Simulation summary

Within DFT (r2SCAN), PdGe (Pm-3m) is found to have a calculated density of 9.59 g/cc, a formation energy with respect to competing phases of 266 meV/atom, a cohesive energy per atom of 4.14 eV per atom and a DOS at EF of 0.43 per eV per atom. Within PBEsol with the coupling to phonons, C14 Laves phase KAu2 (P63/mmc) is found to have a linear specific heat coefficient of 2.13 mJ/(mol K²). Within DFT-PBEsol, GaYN2 (P3m1, no. 156) (remark: doubtful) is found to have an average high-frequency dielectric constant of 7.381 and a long-wavelength refractive index n∞ averaged over polarisation directions of 2.717. Within r2SCAN+D4, H3PO2 (Cmc21) is found to have a calculated density of 1.35 g/cc and a formation energy with respect to competing phases of 91 meV/atom. In experiments on H3PO2 (phase not stated), the density is 1.493 g/cm³ (292 K). Within r2SCAN+U, FeLi3O4 (I-42m, no. 121) is found to have an enthalpy of formation of -1.7 eV per atom. rock-salt KF (at 10 GPa) was studied in DFT-PBEsol (remark: doubtful), where its mean linear thermal expansivity at 300 K equals 11.56 10⁻⁶/K and its average Grüneisen parameter at 300 K equals 1.132. Measurements on KF (Fm-3m) at ambient pressure find a Grüneisen parameter of 1.45 (298 K, thermal expansion). Measurements on KF (cubic, Fm-3m) at ambient pressure find a linear thermal expansion coefficient of 31.4 10⁻⁶/K. RbCuCoF6 (C2/c) was studied in DFT (r2SCAN), where its calculated density equals 4.02 g/cc, its formation energy with respect to competing phases equals -2 meV/atom and its cohesive energy per atom equals 3.94 eV per atom. Mn2SrO4 (C2221, no. 20) (double counting: following, kelvin: 600) was studied in PBEsol+DMFT at 600 K, where its magnetic-ion PDOS normalized to the total DOS at the poorer DMFT gap edge (0 when the gap is absent or determined by a wide band) equals 62 %. CuAu-ordered Ga0.5Al0.5N was studied in DFT-PBEsol, where its theoretical Eg equals 2.8 eV. ordered Ta0.75Nb0.25C (P4/mmm, no. 123) was studied in DFT (r2SCAN), where its density of states within about 0.2 eV of the Fermi energy equals 0.300 states/eV per atom, its Hill shear modulus equals 219.2 GPa, its Hill Young's modulus EH equals 539.3 GPa, its elastic tensor component C11 equals 611.8 GPa, its elastic tensor component C12 equals 254.8 GPa and its elastic tensor component C13 equals 128.1 GPa. Within r2SCAN+rVV10, orthorhombic BaBr2 (Pnma, no. 62) is found to have a Brillouin figure (n⁷p²/ρv)_max of 269 10⁻⁹ m² s/kg, a pressure coefficient of the mean refractive index of 20.19 10⁻³ per GPa, a largest stress-optical coefficient of 11.65 per TPa and a highest AO figure of merit for longitudinal acoustic waves of 16.33 10⁻¹⁵ s³/kg. RbIrCl6 (R-3) was studied in r2SCAN+rVV10, where its theoretical Eg equals 0.2 eV.